r2SCAN meta-GGA run on NaCaVO₄ (Cmcm), at 300 K finished: median free path ℓ of the phonons that carry heat = 5.7 nm, median heat-carrier speed = 3.1 km s⁻¹, median phonon lifetime (heat-carrying modes) = 1.8 ps
r2SCAN+rVV10 run on ThTe₂I₂ (C2/m), at 600 K finished: median free path ℓ of the phonons that carry heat = 12 nm, median heat-carrier speed = 1.2 km s⁻¹, median phonon lifetime (heat-carrying modes) = 8.8 ps
r2SCAN meta-GGA run on lithium indium diphosphate (P2₁), at 300 K finished: median free path ℓ of the phonons that carry heat = 46 nm, median heat-carrier speed = 3.0 km s⁻¹, median phonon lifetime (heat-carrying modes) = 13 ps
r2SCAN meta-GGA run on Ru2SbAs3 (Pm), at 600 K finished: median free path ℓ of the phonons that carry heat = 23 nm, median heat-carrier speed = 2.6 km s⁻¹, median phonon lifetime (heat-carrying modes) = 8.9 ps